DFT results

[PET-OMat-S (machine-learned potential)] trigonal Co2In3 intermetallic in P-3m1, trigonal: lowest optical phonon frequency at Γ (imaginary shown as negative) = 107.0 cm⁻¹